Calculations on Ca6AuN3Br2 (P-3m1) with DFT (r2SCAN) yield an energy of formation of -1.39 eV per atom. With r²SCAN+rVV10, we obtain for gallium monophosphide an energy of formation of -0.52 eV per atom. Experimentally, it has a formation enthalpy of -100.4 kJ/mol (zincblende, 298.15 K).